First-principles data

## TiNbCP [P4/mmm]
r2SCAN+D3(BJ) results
remark: doubtful
c12: 169.3 GPa

## L12 PtNi₃ [Pm3̄m, No. 221]
DFT (PBE) results
c12: 165.0 GPa
c44: 121.7 GPa
max. atomic spin moment ms: 0.719 μB
νH: 0.306
polycrystalline longitudinal sound velocity: 5.075 km/s
shear sound speed (polycrystalline): 2.682 km/s

## ruthenium cobalt silicide (RuCoSi) [F4̄3m, No. 216]
DFT (PBEsol) results
c12: 192.2 GPa
c44: 41.79 GPa
max. atomic spin moment ms: 0.865 μB
νH: 0.409
polycrystalline longitudinal sound velocity: 5.982 km/s
shear sound speed (polycrystalline): 2.342 km/s